We ran r2SCAN on the (100) surface of CrRu6Al5 (Cmmm) (ending in CrRu6Al5 over CrRu6Al5) and found that its work function φ is 4.81 eV.
When LiCl (Fm-3m) is measured, the bulk modulus is 29.8 GPa (rocksalt, 293 K). When B1 lithium chloride is calculated with vdW-DF3-opt2, the K0 is 36 GPa.
We ran r2SCAN with HSE06 band edges on nitrogen on the oxygen site in triclinic BaAl2(P2O7)2 (P-1) (site 2i at 0.32 0.37 0.24, in the growth that favours it most) and found that its defect formation energy at the valence band maximum (q = +3) is 1.29 eV, its defect formation energy at the valence band maximum (q = +2) is 1.20 eV, its defect formation energy at the valence band maximum (q = +1) is 1.71 eV, its defect formation energy at the valence band maximum (q = 0) is 2.60 eV and its defect formation energy at the valence band maximum (q = -1) is 5.83 eV.
We ran r2SCAN on CsTa3O6(SeO3)2 (P-3m1) and found that its computed min. direct gap is 3.16 eV and its computed fundamental gap including spin–orbit effects is 3.08 eV.
We ran r2SCAN+rVV10 on monoclinic CsPdS (C2/m) and found that its nearest-neighbour bond length d(Pd–S) is 2.31 Å and its nearest-neighbour bond length d(Cs–Pd) is 3.41 Å.
We ran r2SCAN on orthorhombic Pb(N3)Br (Pnma) and found that its single-crystal elastic constant C11 is 42.1 GPa, its single-crystal elastic constant C12 is 28.8 GPa, its single-crystal elastic constant C13 is 20.0 GPa, its single-crystal elastic constant C22 is 56.3 GPa, its single-crystal elastic constant C23 is 20.1 GPa and its single-crystal elastic constant C33 is 30.3 GPa.
We ran r2SCAN on monoclinic Zn2CoNi (C2/m) and found that its lowest optical-branch frequency at the BZ center (negative for an imaginary mode) is 111.0 cm⁻¹.
We ran r2SCAN on orthorhombic BaSr2RhO5 (Immm) and found that its crystal density is 6.06 g/cm³, its energy above the lowest-energy combination of other phases is -1 meV per atom and its cohesive energy per atom is 5.19 eV atom⁻¹.
We ran r2SCAN on a random mixed crystal of LaRu0.5Pt1.5 (Fd-3m) and found that its E_form is -0.93 eV atom⁻¹.
When monoclinic ordered PbGe0.75Sn0.25 (Cm) is calculated with r2SCAN, the density of electronic states g(E) within roughly 0.2 eV on either side of the Fermi level is 0.448 states/eV per atom.
We ran SCAN on rhombohedral ordered Sn0.75Ge0.25Se (R3m) and found that its computed lowest direct band-gap energy E_dir is 0.251 eV.
We ran PBEsol on monoclinic Pb2HgSn3S6 (C2/m) (remark: doubtful) and found that its mean nearest-neighbor separation is 2.685 Å.
We ran r2SCAN+U+rVV10 on trigonal MnPtI6 (P-31m) and found that its nearest-neighbour bond length d(Pt–I) is 2.70 Å and its nearest-neighbour bond length d(Mn–I) is 2.88 Å.
When tetragonal PbEu2SnTe4 (P4/mmm) is calculated with r2SCAN+rVV10, the hull distance is 12 meV per atom, the cohesive energy per atom is 3.84 eV atom⁻¹, the crystal density is 6.95 g/cm³ and the formation energy with SOC is -1.141 eV atom⁻¹.
We ran r2SCAN on rhombohedral CaIn12Sn6 (R-3) and found that its N(EF) including spin-orbit coupling is 0.46 per eV per atom.
We ran r2SCAN on Cr5B2As (I4/mcm) and found that its magnetic moment is 0.00 Bohr magnetons per atom.
We ran r2SCAN on tetragonal V4Fe5Ga (P4/mmm) (remark: metallic, and in good metals electrons carry most of the heat) and found that its K/G is 1.24, its P-wave velocity VP is 5.68 km/s, its sound velocity vT (shear mode) is 3.54 km/s, its Debye velocity is 3.90 km/s, its Debye temperature θD is 501 K and its glass limit of κ_lat is 1.3 W m-1 K-1.
When tetragonal HfNbMnFe (P4mm) is calculated with r2SCAN, the average atomic basin volume of hafnium from Bader analysis is 13.8 Å^3, the average atomic basin volume of niobium from Bader analysis is 14.5 Å^3, the average atomic basin volume of manganese from Bader analysis is 15.4 Å^3 and the average atomic basin volume of iron from Bader analysis is 15.7 Å^3.
We ran r2SCAN on La2Co2Te (P63/mmc) and found that its mean Bader charge on lanthanum atoms is 1.49 e, its mean Bader charge on cobalt atoms is -0.86 e and its mean Bader charge on tellurium atoms is -1.25 e.
When monoclinic KGa3Cl8 (C2/m) is calculated with r2SCAN+rVV10 shifted to the HSE06 gap, the long-wavelength limit of the optical refractive index n∞ is 1.72, the high-frequency dielectric constant is 2.96, the refractive index at 589 nm is 1.75, the optical anisotropy Δn in the long-wavelength limit is 0.043, the birefringence Δn at 589 nm is 0.046 and the constringence is 32.
When BaCeCrN4 (P21/m) is calculated with r2SCAN, the Cr-site Vzz is -4.10 ×10²¹ V/m², the EFG asymmetry parameter η at the Cr site is 0.06, the size of the Cr NMR quadrupolar coupling CQ is 14.9 MHz and the highest Cr NQR frequency is 7.45 MHz.
Experimentally, Ag (Fm-3m) has a mean surface energy of 1.14 J/m² (crystal-vapour). We ran r2SCAN on a fcc elemental silver(100) slab and found that its γ_surf is 1.01 J/m2.
When monoclinic C6H21Cl3N2 (P2_1) is calculated with r2SCAN+rVV10, the E_form is -0.34 eV atom⁻¹.
When Ho7FeI12 (R-3) is calculated with r2SCAN+rVV10, the Fe-site Vzz is 9.39 ×10²¹ V/m² and the EFG asymmetry parameter η at the Fe site is 0.08.
We ran r2SCAN on tetragonal CaRu4B4 (P4_2/n) and found that its volume-normalized absorption cross section of a small nanosphere in water (400–700 nm) is 11 μm²/μm³ and its volume-normalized absorption cross section of a small nanosphere in water (700–1350 nm) is 5.0 μm²/μm³.
We ran HSE06 on monazite-type calcium sulphate and found that its computed min. direct gap is 8.21 eV and its computed fundamental gap including spin–orbit effects is 8.21 eV.
We ran mBEEF on C10H8N2O2S (P-1) (remark: doubtful: it includes the strain energy of another functional's geometry) and found that its E_form is -0.11 eV atom⁻¹.
When trigonal BaAgAu2Zn2 (P-3m1) is calculated with r2SCAN, the mean Bader charge on barium atoms is 1.32 e, the mean Bader charge on silver atoms is -0.01 e, the mean Bader charge on gold atoms is -0.99 e and the mean Bader charge on zinc atoms is 0.33 e.
We ran HSE06 with spin–orbit coupling on n-type conduction in monoclinic Sb4O5Cl2 (P2_1/c) and found that its S (900 K, doping 1e+18 cm⁻³) is -694 μV/K, its S (900 K, doping 1e+19 cm⁻³) is -496 μV/K, its S (900 K, doping 1e+20 cm⁻³) is -302 μV/K and its S (900 K, doping 1e+21 cm⁻³) is -135 μV/K.
We ran r2SCAN with spin–orbit coupling on triclinic AsTeSe2 (P1) (remark: The undoped crystal's own electrons and holes change the coefficient by 10 μV/K or more up to 10¹⁸ per cm³ at 900 K, and the second set's often at heavier doping and lower temperature too. Those values hang on the gap, and on giving electrons and holes the same relaxation time. r2SCAN usually makes a gap too narrow. HSE06 gives these bands a gap of 1.35 eV) and found that its number density of carriers of each sign without doping at 600 K is 1e+16 cm^-3 and its number density of carriers of each sign without doping at 900 K is 4.8e+17 cm^-3.
When tetragonal Ba2RhPd3Sn4 (P-4m2) is calculated with r2SCAN, the ρλ along the worst axis is 40.1 ×10⁻¹⁶ Ω m².
When triclinic NbSbF10 (P-1) is calculated with r2SCAN+rVV10, the root-mean-square displacement of fluorine atoms along a at 298 K is 0.164 Å, the rms vibrational amplitude of F in the b direction at 298 K is 0.173 Å and the rms displacement of F along c at 298 K is 0.178 Å.